First-principles data

Task: estimate the r²SCAN result for B4 Co4 La1 Y1 (P4/mmm).
Answer: theoretical band gap 0.00 eV